Simulation summary

Mg(ClO3)2·2H2O (P21/c) by r2SCAN+rVV10 -> vibrational Helmholtz energy A$_{vib}$ at 50 K 142 meV/atom, vibrational Helmholtz energy A$_{vib}$ at 100 K 140 meV/atom, vibrational Helmholtz energy A$_{vib}$ at 200 K 132 meV/atom, vibrational Helmholtz energy A$_{vib}$ at 298 K 117 meV/atom, vibrational Helmholtz energy A$_{vib}$ at 600 K 45 meV/atom, vibrational Helmholtz energy A$_{vib}$ at 1000 K -98 meV/atom
HgBe$_3$O$_4$ (mercury beryllium oxide) (I$\bar{4}$m2, #119) by r2SCAN+rVV10 -> net magnetic moment μ 0.00 μB per atom
ordered Hf$_{0.5}$Zr$_{1.5}$N (R$\bar{3}$m, #166) by r2SCAN+rVV10 -> Wulff-averaged surface energy 1.91 J/m^2, Wulff shape flatness 1, elongation of the Wulff polyhedron 1.02, 5 nm particle formation energy -1.072 eV atom⁻¹
RhPdCuGe (rhodium palladium copper germanide) (F$\bar{4}$3m, #216) by DFT-r2SCAN -> occupation n_4d per Rh atom 8.5, Rh 4d-band center vs. E$_F$ (occupied states) -2.91 eV, occupation n_4d per Pd atom 9.3, Pd 4d-band center vs. E$_F$ (occupied states) -3.95 eV, occupation n_3d per Cu atom 9.8, Cu 3d-band center vs. E$_F$ (occupied states) -2.85 eV
Sr$_2$RhAuN (strontium rhodium gold nitride) (P4/mmm, #123) by DFT-PBEsol (remark: without LO-TO splitting) -> highest optical phonon frequency at Γ 793 cm-1
Ca$_3$Mg$_4$Sn$_4$ intermetallic (Immm, #71) by DFT-r2SCAN -> small-sphere absorption in water over the 400–700 nm range 8.1 μm²/μm³, small-sphere absorption in water over the 700–1350 nm range 1.3 μm²/μm³
Cd$_4$P$_2$I$_3$ (Pbca, #61), lattice parameters and atomic positions from r2SCAN+rVV10 by DFT-HSE06 -> theoretical electronic band gap 2.37 eV
AgCdAlTe3 (Cm) by r2SCANh -> theoretical electronic band gap 1.42 eV